Calculated properties

With r2SCAN, we obtain for La16Al15SbO48 in R3 a ΔEf of -3.5 eV atom⁻¹. Calculations on NiTh(PO4)2 in P-3m1 with HSE06 yield a calculated direct gap Eg^dir of 6.01 eV and a calculated band gap with SOC of 5.97 eV. Calculations on KAmHfZrO6 in Cm with r2SCAN yield a magnetic moment per atom of 0.6 μB per atom. Calculations on Ba3Rh2WO9 (barium rhodium tungsten oxide) in P63/mmc with r2SCAN yield a Vzz(Rh) of 1.09 ×10²¹ V/m², a ηQ(Rh) of 0.00, a Vzz(W) of 3.82 ×10²¹ V/m² and a ηQ(W) of 0.00. Calculations on CdH2I2 in I4/mcm with r²SCAN+rVV10 yield a ΔEf of -0.4 eV atom⁻¹. With HSE06, we obtain for Li2PbThTe4 (lithium lead thorium telluride) in P2/m a calculated bandgap energy of 1.2 eV. Calculations on Ba2Mg4AgGe3 (barium magnesium silver germanide) in P-4m2 with r2SCAN yield an average Bader charge of Ba of 1.21 e, an average Bader charge of Mg of 1.47 e, an average Bader charge of Ag of -1.14 e and an average Bader charge of Ge of -2.39 e. Calculations on Hf2TlN (hafnium thallium nitride) in R3m with MACE-MPA-0 (machine-learned potential) yield a ΔEf of -0.9 eV atom⁻¹.